Calculated properties

LDA gives cubic diamond (C) a volume of the unit cell of 44.30 Å³ and a number of atoms in the cell of 8. PBE predicts that NbCu5 [P6322] has a cell volume V of 156.9 Å³, a number of formula units Z of 2 and a volume per atom of 13.08 Å³. LDA predicts that hcp Mg [P63/mmc] has a unit cell volume (2 atoms) of 43.07 Å³ and a volume per atom of 21.54 Å³. MACE-MPA-0 (machine-learned potential) predicts that CdZn3TeSe3 [Pm] has a unit cell volume of 213.5 Å³, a number of formula units Z of 1 and a volume per atom of 26.69 Å³. r2SCAN gives FeIr7 [Fm-3m] a conventional cell volume of 449.0 Å³, a number of formula units Z of 4 and a volume per atom of 14.03 Å³. PET-OMat-S (machine-learned potential) gives hexagonal Mg2Ni [P6222] a cell volume (Z = 6) of 305.6 Å³. CHGNet 0.3.0 (machine-learned potential) predicts that ZrGe2 [P6222] has a unit cell volume of 169.3 Å³ and a number of formula units Z of 3. HSE06 predicts that chalcopyrite ZnGeP2 [I-42d] has a cell volume of 321.4 Å³, a number of atoms in the cell of 16 and a volume per atom of 20.09 Å³.